r2SCAN+rVV10 run on BiSb₁₁ (Cm, #8) finished: average QTAIM atomic volume of Bi = 31.8 Å^3, average QTAIM atomic volume of Sb = 31.1 Å^3
r2SCAN+rVV10 run on C26H30O10 (P-1) finished: enthalpy of formation = -0.32 eV atom⁻¹
r2SCAN+rVV10 run on zircon-type YVO₄(100) covered by cubic NiAl(111) finished: shortest interatomic distance across the interface = 1.81 angstrom, dipole-induced potential shift at the interface = -0.202 eV
r2SCAN run on BeSe₃TeZn₃ (R3m, #160) (remark: without LO-TO splitting) finished: maximum zone-center phonon frequency (no LO-TO splitting) = 482 cm^-1
PBEsol run on Ba2BiSbO6 (C2/m), +3% uniaxial strain along [100] finished: lowest ω_opt(Γ) (< 0 if imaginary) = -40.79 cm^-1, average ε_∞ = 5.555, directionally averaged long-wavelength refractive index = 2.357
r2SCAN+rVV10 run on Cs3PmTm2Te6 (C2/m) finished: DOS effective mass m_d* of the conduction band = 1.2 mₑ, effective density of states in the conduction band at 300 K = 3.3e+19 cm⁻³, energy separation to the next conduction band = 0.28 eV, hole effective mass = 0.53 mₑ, hole DOS mass m_dh = 1.1 mₑ, VB effective density of states at 300 K = 2.7e+19 cm⁻³
r2SCAN+rVV10 with HSE06 band edges run on AsCaMgSbSr (Cmc2₁, #36), Er incorporated on the Ca sublattice (ErCa) (remark: 4f levels left out) finished: (0/+1) donor level above the valence band = 1.54 eV, (0/+1) donor level below the conduction band = 0.02 eV
r2SCAN run on Ni7Pt3 (Pmm2) finished: electronic density of states at the Fermi level N(E_F) = 1.07 per eV per atom
r2SCAN+rVV10 with HSE06 band edges run on ordered Cd₀.₅Zn₀.₅Se (R3m, #160), antisite Se on the Cd sublattice (SeCd) (remark: further charges may be stable) finished: (+1/+2) double donor level above the valence band = 0.20 eV, (+1/+2) double donor level below the conduction band = 1.53 eV, (0/+1) donor level above the valence band = 0.50 eV, (0/+1) donor level below the conduction band = 1.23 eV, (-2/0) transition level above the valence band = 1.47 eV, (-2/0) transition level below the conduction band = 0.26 eV
PET-OMat-S (machine-learned potential) run on TaNb2WP4 (Pmm2) finished: enthalpy of formation = -0.82 eV atom⁻¹
r2SCAN+U run on F₉Ni₂Pb (C2, #5) finished: zz component of the Pb electric-field-gradient tensor in its principal axis system = -15.7 ×10²¹ V/m², asymmetry parameter of the electric field gradient at Pb = 0.46
MACE-MPA-0 (machine-learned potential) run on MoZr₅ (C2/m, #12) finished: lowest ω_opt(Γ) (< 0 if imaginary) = 56.81 cm^-1